Simulation summary

With r²SCAN with HSE06 band edges, we obtain for a missing S atom (v_S) in Sr2ScGaS5 (Cmc21, no. 36) (Wyckoff position 4a (0, 0.29, 0.02)) (remark: further charges may be stable) an unpaired electron count at charge +2 of 0.00, an unpaired electron count at charge +1 of 1 and an unpaired electron count at charge 0 of 0.00.
Calculations on Ti3S3Se2Te (R3, no. 146) (1 GPa) with rVV10 yield a cell volume per atom of 22 Å^3/atom.